{"formula": "LiMg4Os2H13", "sg": "P63/mmc", "case": "Mg on Li's site", "xc": "HSE", "remark": "further charges may be stable", "(0/+) charge transition level above the VBM [eV]": 4.19, "(0/+) charge transition level below the CBM [eV]": 0.40}